Computed values

r2SCAN+U gives In$_3$V$_2$F$_9$ (R-3c, #167) a total magnetic moment of 0.00 μB/formula unit. DFT (r2SCAN) gives Hg15Ni13O28 (P-3) a net magnetic moment of 0.00 μB per formula unit. r2SCAN+rVV10 gives Cs$_2$LiAuCl$_6$ (C2/m, #12) a total spin moment of 0.00 μB/formula unit. revPBE gives GdPt$_2$ (Fd-3m, #227) (remark: in its own antiferromagnetic order) a magnetic moment of 0.00 μB per formula unit. mBEEF predicts that CaFeGe$_2$ (Cmcm, #63) has a magnetic moment per formula unit of 0.00 μB. DFT (r2SCAN) gives BeCdGe$_2$P$_4$ (I-4, #82) a net magnetic moment of 0.00 μB per formula unit. r2SCAN+rVV10 predicts that HfBr2F2 (P4/mmm) has a total magnetic moment of 0.00 μB per formula unit. r2SCAN+rVV10 predicts that AcCuBi$_2$ (P4/nmm, #129) has a net magnetic moment of 0.00 μB per formula unit.